{"formula": "Sr₈Al₇", "sg": "P2₁3", "xc": "r2SCAN", "distance to the convex hull [meV/atom]": 0.0, "cohesive energy Ec [eV atom⁻¹]": 2.88, "DOS at EF [per eV per atom]": 0.18, "unenhanced Sommerfeld coefficient γ [mJ/(mol K²)]": 6.5, "ρ [g/cm^3]": 2.85}
{"formula": "Mn₃O₅F", "sg": "P1̄", "xc": "r²SCAN+U", "distance to the convex hull [meV/atom]": 33, "DOS at EF [per eV per atom]": 0.12, "unenhanced Sommerfeld coefficient γ [mJ/(mol K²)]": 2.61, "ρ [g/cm^3]": 4.96}
{"formula": "Pr₃Pt₄", "sg": "R3̄", "xc": "r2SCAN", "remark": "4f levels left out", "distance to the convex hull [meV/atom]": 17, "DOS at EF [per eV per atom]": 0.44, "unenhanced Sommerfeld coefficient γ [mJ/(mol K²)]": 7.28, "ρ [g/cm^3]": 12.51, "E_form (SOC) [eV atom⁻¹]": -1.125}
{"formula": "Ba₂V₅O₉", "sg": "P4/mmm", "xc": "r²SCAN+U", "distance to the convex hull [meV/atom]": 106, "DOS at EF [per eV per atom]": 0.10, "unenhanced Sommerfeld coefficient γ [mJ/(mol K²)]": 3.7, "ρ [g/cm^3]": 5.88}
{"formula": "LaY₃Pt₈", "sg": "P3m1", "xc": "r2SCAN", "distance to the convex hull [meV/atom]": 103, "cohesive energy Ec [eV atom⁻¹]": 6.25, "DOS at EF [per eV per atom]": 0.49, "unenhanced Sommerfeld coefficient γ [mJ/(mol K²)]": 13.9, "ρ [g/cm^3]": 14.24, "E_form (SOC) [eV atom⁻¹]": -1.083}
{"formula": "Sr₃Ag₄Al₄", "sg": "I4̄3m", "xc": "r2SCAN", "distance to the convex hull [meV/atom]": 23, "cohesive energy Ec [eV atom⁻¹]": 3.11, "DOS at EF [per eV per atom]": 0.89, "unenhanced Sommerfeld coefficient γ [mJ/(mol K²)]": 23.1, "ρ [g/cm^3]": 4.99}
{"formula": "CaCuZn₆", "sg": "P4/mmm", "xc": "r2SCAN", "distance to the convex hull [meV/atom]": 107, "cohesive energy Ec [eV atom⁻¹]": 1.98, "DOS at EF [per eV per atom]": 0.38, "unenhanced Sommerfeld coefficient γ [mJ/(mol K²)]": 7.12, "ρ [g/cm^3]": 5.96}
{"formula": "Er₂Ni₂Ga", "sg": "Immm", "xc": "r2SCAN", "distance to the convex hull [meV/atom]": 0.0, "DOS at EF [per eV per atom]": 0.53, "unenhanced Sommerfeld coefficient γ [mJ/(mol K²)]": 6.30, "ρ [g/cm^3]": 9.81}
{"formula": "HfTi₂Sn", "sg": "Cmcm", "xc": "r2SCAN", "distance to the convex hull [meV/atom]": 0.0, "cohesive energy Ec [eV atom⁻¹]": 5.09, "DOS at EF [per eV per atom]": 0.36, "unenhanced Sommerfeld coefficient γ [mJ/(mol K²)]": 3.40, "ρ [g/cm^3]": 8.49, "E_form (SOC) [eV atom⁻¹]": -0.345}
{"formula": "Sc₆C₃S₂", "sg": "C2/m", "xc": "r2SCAN", "distance to the convex hull [meV/atom]": 0.0, "cohesive energy Ec [eV atom⁻¹]": 6.11, "DOS at EF [per eV per atom]": 0.31, "unenhanced Sommerfeld coefficient γ [mJ/(mol K²)]": 8.0, "ρ [g/cm^3]": 3.43}
{"formula": "Ba₂Ga₂Ge", "sg": "C2/m", "xc": "r2SCAN", "distance to the convex hull [meV/atom]": 77, "cohesive energy Ec [eV atom⁻¹]": 3.30, "DOS at EF [per eV per atom]": 0.43, "unenhanced Sommerfeld coefficient γ [mJ/(mol K²)]": 5.05, "ρ [g/cm^3]": 5.22}
{"formula": "CaLa2Ni8Pt", "sg": "R-3m", "xc": "r2SCAN", "distance to the convex hull [meV/atom]": 65, "cohesive energy Ec [eV atom⁻¹]": 4.73, "DOS at EF [per eV per atom]": 0.58, "unenhanced Sommerfeld coefficient γ [mJ/(mol K²)]": 16.4, "ρ [g/cm^3]": 8.85, "E_form (SOC) [eV atom⁻¹]": -0.321}
{"formula": "Y4MgFe", "sg": "C2/m", "xc": "r2SCAN", "distance to the convex hull [meV/atom]": 97, "cohesive energy Ec [eV atom⁻¹]": 3.75, "DOS at EF [per eV per atom]": 0.96, "unenhanced Sommerfeld coefficient γ [mJ/(mol K²)]": 13.62, "ρ [g/cm^3]": 4.29}
{"formula": "MoGa12Al6", "sg": "R-3", "xc": "r2SCAN", "distance to the convex hull [meV/atom]": 118, "cohesive energy Ec [eV atom⁻¹]": 3.19, "DOS at EF [per eV per atom]": 0.35, "unenhanced Sommerfeld coefficient γ [mJ/(mol K²)]": 15.4, "ρ [g/cm^3]": 5.42}
{"formula": "TaNb₁₂Pt₃", "sg": "Pmmm", "xc": "r2SCAN", "distance to the convex hull [meV/atom]": 7, "cohesive energy Ec [eV atom⁻¹]": 6.75, "DOS at EF [per eV per atom]": 0.94, "unenhanced Sommerfeld coefficient γ [mJ/(mol K²)]": 35.5, "ρ [g/cm^3]": 11.11, "E_form (SOC) [eV atom⁻¹]": -0.373}
{"formula": "Hf₄AlP", "sg": "P4/mcc", "xc": "r2SCAN", "distance to the convex hull [meV/atom]": 28, "cohesive energy Ec [eV atom⁻¹]": 6.12, "DOS at EF [per eV per atom]": 0.39, "unenhanced Sommerfeld coefficient γ [mJ/(mol K²)]": 5.46, "ρ [g/cm^3]": 11.35, "E_form (SOC) [eV atom⁻¹]": -0.712}